DFT results

According to HSE06+D3, Rb3Nb2AsSe11 [Cc, no. 9] has a ΔHf of -0.83 eV per atom.

According to r2SCAN+rVV10, BiAlSeCl4 [I-4, no. 82] (temperature: 300 K) has an intragrain lattice thermal conductivity along a for a grain size of 100 nm of 0.29 W/m-K, an intragrain lattice thermal conductivity along b for a grain size of 100 nm of 0.29 W/m-K and an intragrain lattice thermal conductivity along c for a grain size of 100 nm of 0.25 W/m-K.